DFT results

PdP3 (space group Im-3) / r2SCAN / volume of the unit cell 547.5 Å³ / number of formula units Z 8